DFT results

Mg2Rh (space group I4/mmm, tetragonal) / PET-MAD, in a cluster expansion on structures that the potential relaxed and DFT didn't / disordering temperature from a cluster expansion fitted to a machine-learning potential: 2508 K / T for full site disorder (MLIP-based CE): 2740 K / antisite fraction at 1000 K from an MLIP-based cluster expansion: 0.0 % / ordering energy ΔE_ord (CE trained on ML potential energies): 224 meV/atom